r²SCAN+U gives Fe2 Mn3 O24 P6 Ti1 [No. 1] a cell volume V of 432.7 Å³ and a number of formula units Z of 1.
EAM (force field) gives Ni1 Pd2 Pt1 [No. 160] a cell volume V (hexagonal axes, Z = 6) of 336.1 Å³.